Computed values

orthorhombic ZnCu3Sr [Imma, #74]; r²SCAN; energy above hull 52 meV/atom; cohesive energy 3.07 eV/atom; states at Fermi level 0.45 per eV per atom; unenhanced Sommerfeld coefficient 5.30 mJ/(mol K²); density 6.05 g/cm³
cubic InCoFeTa [F-43m, #216]; r²SCAN; energy above hull 94 meV/atom; cohesive energy 4.98 eV/atom; states at Fermi level 0.35 per eV per atom; unenhanced Sommerfeld coefficient 3.32 mJ/(mol K²); density 11.66 g/cm³; formation energy with spin-orbit coupling -0.042 eV/atom
rhombohedral IrNi2Sr [R-3m, #166]; r²SCAN; energy above hull 23 meV/atom; cohesive energy 4.71 eV/atom; states at Fermi level 1.25 per eV per atom; unenhanced Sommerfeld coefficient 11.84 mJ/(mol K²); density 8.51 g/cm³; formation energy with spin-orbit coupling -0.160 eV/atom
hexagonal Zr3Hf2Sc [P-62m, #189]; r²SCAN; energy above hull 22 meV/atom; cohesive energy 5.64 eV/atom; states at Fermi level 0.68 per eV per atom; unenhanced Sommerfeld coefficient 9.66 mJ/(mol K²); density 8.07 g/cm³; formation energy with spin-orbit coupling -0.004 eV/atom
monoclinic CuPtTi2 [P2_1/m, #11]; r²SCAN; energy above hull 37 meV/atom; cohesive energy 5.31 eV/atom; states at Fermi level 0.54 per eV per atom; unenhanced Sommerfeld coefficient 5.04 mJ/(mol K²); density 9.93 g/cm³; formation energy with spin-orbit coupling -0.577 eV/atom
Sc2MgNbC [P4/mmm]; r²SCAN; energy above hull 93 meV/atom; cohesive energy 5.05 eV/atom; states at Fermi level 0.50 per eV per atom; unenhanced Sommerfeld coefficient 5.85 mJ/(mol K²); density 4.01 g/cm³
monoclinic Al2Zn3Ti4 [C2/m, #12]; r²SCAN; energy above hull 110 meV/atom; cohesive energy 3.62 eV/atom; states at Fermi level 0.49 per eV per atom; unenhanced Sommerfeld coefficient 10.35 mJ/(mol K²); density 5.18 g/cm³
monoclinic Bi3Pd3Ca [C2/m, #12]; r²SCAN; energy above hull 85 meV/atom; cohesive energy 3.47 eV/atom; states at Fermi level 0.36 per eV per atom; unenhanced Sommerfeld coefficient 6.02 mJ/(mol K²); density 9.96 g/cm³; formation energy with spin-orbit coupling -0.394 eV/atom
tetragonal PdRh6Mn [P4/mmm, #123]; r²SCAN; energy above hull 86 meV/atom; cohesive energy 5.06 eV/atom; states at Fermi level 1.45 per eV per atom; unenhanced Sommerfeld coefficient 27.28 mJ/(mol K²); density 11.67 g/cm³
orthorhombic Mo3Nb3B4 [Amm2, #38]; r²SCAN; energy above hull 8 meV/atom; cohesive energy 6.73 eV/atom; states at Fermi level 0.35 per eV per atom; unenhanced Sommerfeld coefficient 8.3 mJ/(mol K²); density 8.44 g/cm³
tetragonal AlRu2Si [P4/mmm, #123]; r²SCAN; energy above hull 0.0 meV/atom; cohesive energy 5.98 eV/atom; states at Fermi level 0.41 per eV per atom; unenhanced Sommerfeld coefficient 3.84 mJ/(mol K²); density 8.40 g/cm³
hexagonal YbLiSe2 [P6_3/mmc, #194]; r²SCAN; energy above hull 82 meV/atom; cohesive energy 3.86 eV/atom; states at Fermi level 0.56 per eV per atom; unenhanced Sommerfeld coefficient 5.32 mJ/(mol K²); density 6.00 g/cm³; formation energy with spin-orbit coupling -1.717 eV/atom
monoclinic Bi2Pd3Sb2 [C2/m, #12]; r²SCAN; energy above hull 70 meV/atom; cohesive energy 3.40 eV/atom; states at Fermi level 0.43 per eV per atom; unenhanced Sommerfeld coefficient 7.14 mJ/(mol K²); density 10.12 g/cm³; formation energy with spin-orbit coupling -0.244 eV/atom
hexagonal CrMg14Sb [P-6m2, #187]; r²SCAN; energy above hull 81 meV/atom; cohesive energy 1.87 eV/atom; states at Fermi level 0.38 per eV per atom; unenhanced Sommerfeld coefficient 14.2 mJ/(mol K²); density 2.42 g/cm³; formation energy with spin-orbit coupling 0.001 eV/atom
orthorhombic Co3Ni6S8 [Imm2, #44]; r²SCAN; energy above hull 22 meV/atom; cohesive energy 4.32 eV/atom; states at Fermi level 0.63 per eV per atom; unenhanced Sommerfeld coefficient 25.2 mJ/(mol K²); density 5.30 g/cm³
monoclinic AlAu2Ca2 [C2/c, #15]; r²SCAN; energy above hull 53 meV/atom; cohesive energy 3.66 eV/atom; states at Fermi level 0.54 per eV per atom; unenhanced Sommerfeld coefficient 6.30 mJ/(mol K²); density 7.14 g/cm³; formation energy with spin-orbit coupling -0.758 eV/atom
LaInO [P4/nmm]; r²SCAN; energy above hull 29 meV/atom; cohesive energy 5.34 eV/atom; states at Fermi level 0.48 per eV per atom; unenhanced Sommerfeld coefficient 3.39 mJ/(mol K²); density 6.25 g/cm³
orthorhombic MnTi3 [Immm, #71]; r²SCAN; energy above hull 2 meV/atom; cohesive energy 4.38 eV/atom; states at Fermi level 0.66 per eV per atom; unenhanced Sommerfeld coefficient 6.20 mJ/(mol K²); density 5.44 g/cm³
rhombohedral Cu4SrSb2 [R-3m, #166]; r²SCAN; energy above hull 64 meV/atom; cohesive energy 3.50 eV/atom; states at Fermi level 0.28 per eV per atom; unenhanced Sommerfeld coefficient 4.62 mJ/(mol K²); density 7.15 g/cm³; formation energy with spin-orbit coupling -0.294 eV/atom
monoclinic Au2RhSr6N [P2_1/c, #14]; r²SCAN; energy above hull 76 meV/atom; cohesive energy 3.31 eV/atom; states at Fermi level 0.48 per eV per atom; unenhanced Sommerfeld coefficient 11.3 mJ/(mol K²); density 5.73 g/cm³; formation energy with spin-orbit coupling -0.521 eV/atom
tetragonal Pt15CoMn4 [P4/mmm, #123]; r²SCAN; energy above hull 2 meV/atom; cohesive energy 5.58 eV/atom; states at Fermi level 0.76 per eV per atom; unenhanced Sommerfeld coefficient 35.8 mJ/(mol K²); density 17.92 g/cm³; formation energy with spin-orbit coupling -0.413 eV/atom
KPaS2 [R-3m]; r2SCAN+rVV10; energy above hull 70 meV/atom; cohesive energy 5.21 eV/atom; states at Fermi level 0.52 per eV per atom; unenhanced Sommerfeld coefficient 4.92 mJ/(mol K²); density 5.40 g/cm³
monoclinic Pt3NiB [C2/m, #12]; r²SCAN; energy above hull 89 meV/atom; cohesive energy 5.71 eV/atom; states at Fermi level 0.70 per eV per atom; unenhanced Sommerfeld coefficient 8.25 mJ/(mol K²); density 16.77 g/cm³; formation energy with spin-orbit coupling -0.121 eV/atom
triclinic BiGa2Au10 [P-1, #2]; r²SCAN; energy above hull 75 meV/atom; cohesive energy 3.24 eV/atom; states at Fermi level 0.31 per eV per atom; unenhanced Sommerfeld coefficient 9.5 mJ/(mol K²); density 15.42 g/cm³; formation energy with spin-orbit coupling 0.009 eV/atom
orthorhombic Sn6Pd4La3 [Pnma, #62]; r²SCAN; energy above hull 0.0 meV/atom; cohesive energy 4.54 eV/atom; states at Fermi level 0.41 per eV per atom; unenhanced Sommerfeld coefficient 12.5 mJ/(mol K²); density 8.28 g/cm³; formation energy with spin-orbit coupling -0.865 eV/atom
Y6CN2S2 [C2/m]; r²SCAN; energy above hull 88 meV/atom; cohesive energy 5.97 eV/atom; states at Fermi level 0.30 per eV per atom; unenhanced Sommerfeld coefficient 7.7 mJ/(mol K²); density 5.05 g/cm³
MnAu4 [Immm]; r²SCAN; energy above hull 16 meV/atom; cohesive energy 3.57 eV/atom; states at Fermi level 0.26 per eV per atom; unenhanced Sommerfeld coefficient 3.05 mJ/(mol K²); density 16.27 g/cm³; formation energy with spin-orbit coupling -0.188 eV/atom [measured: MnAu4 (ordered tetragonal, I4/m): density 16.7 g/cm³]
tetragonal GaPt6Fe [P4/mmm, #123]; r²SCAN; energy above hull 9 meV/atom; cohesive energy 5.58 eV/atom; states at Fermi level 0.69 per eV per atom; unenhanced Sommerfeld coefficient 12.96 mJ/(mol K²); density 18.18 g/cm³; formation energy with spin-orbit coupling -0.354 eV/atom
tetragonal Sn2PtPdBa [I-4m2, #119]; r²SCAN; energy above hull 68 meV/atom; cohesive energy 4.43 eV/atom; states at Fermi level 0.58 per eV per atom; unenhanced Sommerfeld coefficient 6.85 mJ/(mol K²); density 8.84 g/cm³; formation energy with spin-orbit coupling -0.743 eV/atom
Ca9In4N [I4/m]; r²SCAN; energy above hull 44 meV/atom; cohesive energy 2.94 eV/atom; states at Fermi level 0.78 per eV per atom; unenhanced Sommerfeld coefficient 25.9 mJ/(mol K²); density 3.33 g/cm³
hexagonal InZrSc [P6_3/mmc, #194]; r²SCAN; energy above hull 1 meV/atom; cohesive energy 4.46 eV/atom; states at Fermi level 0.39 per eV per atom; unenhanced Sommerfeld coefficient 2.79 mJ/(mol K²); density 6.11 g/cm³
Ca3PtZn8 [R-3m]; r²SCAN; energy above hull 1 meV/atom; cohesive energy 2.40 eV/atom; states at Fermi level 0.41 per eV per atom; unenhanced Sommerfeld coefficient 11.8 mJ/(mol K²); density 6.44 g/cm³; formation energy with spin-orbit coupling -0.423 eV/atom